RbMg4As3 [P4/mmm] by PBEsol → enthalpy of formation -0.63 eV/atom
spinel zinc gallate by HSE06 → calculated Eg 4.34 eV
AgCN (silver cyanide) [P6mm] by LDA → hole conductivity effective mass (directional harmonic mean) 1.390 m_e
ZrZnAl [P-6m2] by r2SCAN → K0 117 GPa
Cs2RbCdF6 [C2/m] by HSE06 → frequency of the lowest Γ-point optical mode (negative values denote imaginary frequencies) 28.11 cm^-1
Ba2GeSe2S2 [P21/m], 600 K by r²SCAN+rVV10 → median mean free path (MFP) of heat-conducting phonons 9.6 nm, median heat-carrier speed 1.8 km/s, median heat-carrier lifetime 4.8 ps
Cr3FeP4 [Pm] by r²SCAN+SOC → Fe orbital magnetic moment (spin quantization axis along b) 0.002 μB
CaCoGa2 [R-3m] by r2SCAN → absolute value of the nuclear quadrupole coupling constant of cobalt 44.4 MHz, highest pure quadrupole resonance frequency of cobalt 9.42 MHz, Vzz(Ga) 9.76 ×10²¹ V/m², quadrupole asymmetry parameter for gallium 0.03, absolute value of the nuclear quadrupole coupling constant of gallium 40.3 MHz, highest pure quadrupole resonance frequency of gallium 20.2 MHz